{"compound": "Ga2InHf", "space_group": "P4/mmm, No. 123", "method": "r2SCAN", "unit cell volume (4 atoms) [Å³]": 81.52}